Calculated properties

co-substituted AuSn (Pd on 3/10 Au sites, Pb on 2/10 Sn sites); r2SCAN; volume change on formation from the elements -0.351 %; formation energy -0.283 eV/atom; energy above competing phases 0.00059 eV/atom